Computed values

crystal & symmetry & theory & result \\
\hline
P$_2$Se$_3$ & P$\bar{3}$m1 & HSE06+D3(BJ) & unit cell volume (Z = 1) 97.94 Å³ \\
CsAlTe$_3$ & P2$_1$/c & DFT-r2SCAN & unit cell volume 833.2 Å³; number of formula units Z 4; volume per atom 41.66 Å³ \\